[r2SCAN meta-GGA] CaPa2MoO8 [No. 65]: effective mass of electrons along the crystallographic a axis = 2.2 m_e, electron effective mass m_e* along the c direction = 3.3 m_e, electron effective mass m_e* along the b direction = 15 m_e
[r2SCAN+rVV10] AlAsS4 [No. 16]: electron effective mass m_e* along the b direction = 1.2 m_e, effective mass of electrons along the crystallographic a axis = 2.7 m_e, electron effective mass m_e* along the c direction = 3.0 m_e
[r2SCAN+rVV10] K4HgSb2 [No. 166]: in-plane electron effective mass m*_ab = 0.35 m_e, electron effective mass m_e* along the c direction = 0.20 m_e
[r2SCAN+U] Ca2FeNpO6 [No. 2]: effective electron mass along a direction 8° from [010] = 5.3 m_e, m_e* (9° from [10−1]) = 7.3 m_e, conduction-band effective mass at 25° from the normal to the (001) plane = 11 m_e